Crystal, Symmetry, System, measured, Method, Calculated band gap [eV]
radium strontium sulfide (Ra3SrS4), No. 65, -, -, r²SCAN+rVV10, 2.56
alpha-Pt3Nb, -, -, -, DFT-LDA, 0.00
InTl2P2S7, No. 12, -, -, HSE06 hybrid DFT, 2.61
zinc oxide (ZnO), No. 129, -, ZnO (phase not stated): band gap = 3.35 eV (bulk literature value), HSE06 hybrid DFT, 2.28
lithium tantalum oxide (Li3Ta7O19), No. 176, -, -, HSE06 hybrid DFT, 4.43
Sc-Ti-Mo-Al compound Sc2Ti2MoAl3, No. 119, -, -, DFT (PBEsol), 0.00
Cu3SeS, P63mc, -, -, HSE06 hybrid DFT, 0.00
scandium selenide (Sc2Se), -, "(100) slab, about 7 Å thick, with Ag for the outermost Sc", -, HSEsol, 0.00
PdLaAsO, No. 129, -, -, HSE06 hybrid DFT, 0.00
O3-CrKS2, -, -, -, r²SCAN+rVV10, 1.84
magnesium tantalum oxide (Mg3Ta6O11), No. 164, -, -, HSE06 hybrid DFT, 1.35
Sc-Pd-Cu compound Sc3Pd2Cu, No. 164, on the lattice of Sc3Au2Cu, -, HSE06 hybrid DFT, 0.00
calcium palladium oxide (CaPdO3), No. 186, -, -, MGGAC, 2.32
barium beryllium nitride (BaBe2N2), No. 140, -, -, GW (G0W0 from r²SCAN), 2.71
SrGa2UBr8, P2/m, -, -, r²SCAN+U, 1.22
CdF2, Pnma, -, "CdF2 (cubic fluorite, Fm-3m): band gap = 8.0 eV", PBEsol+D3(BJ), 2.83
barium strontium oxide (BaSr2O3), No. 71, -, -, DD-r²SCANH, 4.65
magnesium molybdenum oxide (MgMoO4), No. 12, -, -, DD-r²SCANH with spin-orbit coupling, 8.18
rubidium lead oxide (Rb2PbO2), No. 2, -, -, HSE06 hybrid DFT, 2.71
ruthenium niobium carbide (Ru2Nb2C3), No. 12, -, -, OFR2, 0.00
L12 Ru3Nb (311), No. 221, 5.8 Å film, "bulk Ru3Nb (phase not stated): band gap = 0 eV (a metal, no gap)", HSE06 hybrid DFT, 0.00
potassium lanthanum actinium selenide (K4La3AcSe8), No. 166, -, -, r²SCAN+rVV10, 2.62
barium germanide (BaGe2), No. 62, -, band gap = 1.0 eV (orthorhombic), HSE06 hybrid DFT, 0.99
rubidium lead chloride (RbPbCl3), No. 148, -, -, ωB97X, 8.95